Within r2SCAN, SrIrVO₆ [#5] is found to have a mean spins with what they induce (Ir) of 2 μB.
Within r2SCAN+U, GdNiB₅O₁₀ [#14] is found to have a mean spins with what they induce (Gd) of 7 μB and a mean spins with what they induce (Ni) of 2 μB.
Cs₂WOCl₅ [#107] was studied in r2SCAN+U+rVV10, where its mean spins with what they induce (W) equals 1 μB.
Within r2SCAN+U, SrCoF4 [P21] is found to have a mean spins with what they induce (Co) of 3 μB.